DFT results

Within r2SCAN+U, KNpSnBr6 (P-31c) is found to have a hull distance of 29 meV per atom and a mass per unit volume of 4.13 g/cc. Within HSEsol, NaYTe₄O₁₀ (#133) is found to have a calculated bandgap of 4.52 eV. Within r²SCAN, CuTa2O6 (P-1) is found to have an effective mass of electrons of 6.90 m₀. Within r2SCAN+rVV10, tetragonal Bi₂OS₂ (001)/cubic MgSe (100) is found to have a work of separation (WoS) of 0.833 J m⁻², a shortest distance across the interface of 2.70 Å and an interface dipole potential of -0.0683 eV. Hf2ZrRu (P4/mmm) was studied in r²SCAN, where its distance between the nearest hafnium and ruthenium atoms equals 2.80 Å and its distance between the nearest hafnium and zirconium atoms equals 3.13 Å. Within r2SCAN + SOC, NiCoTe₂ (#72) is found to have an orbital moment per Ni atom (M ∥ c) of 0.026 Bohr magnetons, an orbital moment per Co atom (M ∥ c) of 0.112 Bohr magnetons, an orbital moment per Te atom (M ∥ c) of -0.007 Bohr magnetons, an orbital magnetic moment of nickel with spins along the a axis of 0.038 Bohr magnetons, an orbital magnetic moment of cobalt with spins along the a axis of 0.099 Bohr magnetons and an orbital magnetic moment of tellurium with spins along the a axis of -0.007 Bohr magnetons. AgGa(SeO₄)₂ (#12) was studied in r²SCAN (remark: without LO-TO splitting), where its highest-frequency Γ mode without LO–TO splitting equals 960 cm⁻¹. C₄₉-TiSi₂ deposited on Si (100), with interfacial In was studied in r2SCAN with HSE06 band edges (remark: this method failed its lab check), where its n-type SBH equals 0.64 eV and its p-type SBH equals 0.48 eV.